Calculated properties

| Crystal | Space group | System | Theory | Lattice vibrational entropy at T = 600 K (SCPH, ML force field) [J/(mol K)] | Dynamical stabilization temperature (SCPH, machine-learned potential) [K] |
|---|---|---|---|---|---|
| BaCd2Sb2 | P-3m1 | temperature: 600 | PET-MAD, anharmonic (SCPH), on a structure that the potential relaxed and DFT didn't | 326.0 | 0.0 |